Calculations on hexagonal GdPdHg intermetallic (P6̄2m) with r²SCAN yield an average volume per atom of 21.8 Å³/atom.

Calculations on tetragonal CaSnCl₄ (calcium tin chloride) (P4/nmm) (at 2 GPa) with HSE06@PBE yield a calculated band gap E_g of 3.66 eV.

With r²SCAN, we obtain for monoclinic RbNaGe₂I₆ (P2₁) a magnetic moment per atom of 0.00 μ_B/atom.

With spin-polarised G0W0 from HSE06, we obtain for hexagonal NiIBr (P6₃mc) an energy of the lowest unoccupied d state relative to the CBM (G0W0 on HSE06) of 0.00 eV.

Calculations on BaSO4 (Pnma) with r²SCAN yield a mass density of 4.45 g/cc, an energy relative to competing phases of -157 meV/atom and a cohesive energy of 5.18 eV/atom. Measurements on it find a density of 4.5 g/cm³ (barite, pure) and a cohesive energy of 2929 kJ/mol (298 K, enthalpy of atomisation at 298.15 K).

Calculations on a two-dimensional (2D) nanosheet of NbWTe₄ (niobium tungsten telluride) (+1.5% biaxial strain in its plane) with PET-OMAD-S (machine-learned potential) yield a lowest optical-branch frequency at the BZ center (negative for an imaginary mode) of 68.13 1/cm.

Calculations on trigonal Nb₄Al₂CN (P3̄m1) with PET-MAD-S 1.6 (machine-learned potential) yield an elastic modulus C44 of 138.9 GPa, a ν_H of 0.239, a polycrystalline longitudinal elastic wave velocity v_l of 7.099 km s⁻¹, a transverse sound velocity v_t of the polycrystalline aggregate of 4.159 km s⁻¹ and a Debye temperature from elastic constants of 565.7 K.

Calculations on CoAsO4 (P21/c) with PBE yield an average volume per atom of 9.3 Å³/atom.